Calculated properties

Compound  Space group  System  Theory  Remark  Result
Ca2Ti3O8  C2/m  interstitial Li  r²SCAN  may include the filling of a band  E_bind (single Li interstitial) 0.88 eV; voltage for inserting one lithium atom 0.88 V
Mg6Zn7  R-3m  interstitial Li  r²SCAN  with one Zn atom pushed out of its site, with the framework broken  E_bind (single Li interstitial) -0.99 eV